First-principles data

CuAl7 (Cmmm) by LDA → cell volume V (16 atoms) 241.5 Å³